CaPd2Al9 [I41/amd]; r2SCAN; mean Bader charge (Ca) 1.37 e; mean Bader charge (Pd) -3.10 e; mean Bader charge (Al) 0.54 e
LuB2/ZnO (0001) metal-semiconductor junction; r²SCAN with HSE06 band edges (remark: this method failed its lab check); electron barrier -0.56 eV; hole barrier 3.06 eV
tetragonal ordered Sr0.5Ca0.5O [I4_1/amd], p-type conduction; r²SCAN+SOC; Seebeck coefficient at 900 K (doping 1e+18 per cm³) 895 μV/K; Seebeck coefficient at 900 K (doping 1e+19 per cm³) 697 μV/K; Seebeck coefficient at 900 K (doping 1e+20 per cm³) 499 μV/K; Seebeck coefficient at 900 K (doping 1e+21 per cm³) 303 μV/K
hexagonal sodium strontium arsenide (NaSrAs) [P-62m]; r²SCAN+SOC; undoped conductivity over relaxation time (900 K) 0.00047 ×10¹⁸ per Ω m s
trigonal barium zinc vanadium oxide (BaZn2V2O8) [P-3]; r2SCAN; energy above hull 1 meV/atom; cohesive energy 5.34 eV/atom; density 3.80 g/cm³
tetragonal calcium palladium arsenide (Ca2Pd5As2) [P4/mmm]; r2SCAN; resistivity times mean free path along worst axis 20.2 ×10⁻¹⁶ Ω m²
tetragonal Zn-Ga-Al compound ZnGa4Al4 [I4/mmm]; r2SCAN; plasma frequency 10.53 eV; rms Fermi velocity 14.0 ×10⁵ m/s; resistivity times mean free path 6.55 ×10⁻¹⁶ Ω m²; lowest plasma frequency 10.37 eV; highest plasma frequency 10.61 eV; resistivity times mean free path along best axis 6.55 ×10⁻¹⁶ Ω m²
tetragonal lutetium scandium indium nitride (Lu2ScInN) [P4/mmm]; HSE06 (remark: doubtful: it includes the strain energy of another functional's geometry); formation energy -1.12 eV per atom
tetragonal magnesium iron chromium oxide (MgFeCrO4) [P4_122]; r²SCAN+U; volume 10.3 Å³ per atom
rhombohedral Nb1 O12 P3 Ti1 [R3c]; r2SCAN; elastic constant (C11) 236 GPa; elastic constant (C12) 114 GPa; elastic constant (C13) 84.5 GPa; elastic constant (C33) 74.4 GPa; elastic constant (C44) 48.6 GPa; elastic constant (C14) -10.3 GPa
monoclinic sodium lithium zinc oxide (NaLiZnO2) [C2/m], (100) surface, 5.3 Å film; SCAN+rVV10 (remark: doubtful: it includes the strain energy of another functional's geometry); surface energy 0.64 J/m²
HfZrPt6 [P4/mmm]; r2SCAN; calculated band gap with spin-orbit coupling 0.00 eV
Pd3PtTe4 [C2/m]; PBEsol; longitudinal speed of sound in a polycrystal 3.872 km/s; transverse speed of sound in a polycrystal 1.500 km/s; elastic Debye temperature 183.2 K
rhombohedral Al3 As1 In1 Sb3 [R3m]; PET-OMAD-S (machine-learned potential); shear modulus (Hill average) 24.49 GPa; Young's modulus (Hill average) 63.24 GPa; elastic constant C11 85.65 GPa; elastic constant C12 33.21 GPa; elastic constant C13 29.35 GPa; elastic constant C33 100.3 GPa
trigonal cesium lithium indium chloride (Cs2LiInCl6) [P-3m1], +1.5% uniaxial strain along [1-100], other dimensions held; HSE06; lowest optical phonon at the zone centre (negative if imaginary) 28.17 cm⁻¹
monoclinic magnesium tantalum nickel antimonide (Mg2TaNi3Sb3) [Cc]; r2SCAN; nearest neighbours (Ta–Ni) 2.47 Å; nearest neighbours (Ni–Sb) 2.56 Å; nearest neighbours (Mg–Ni) 2.63 Å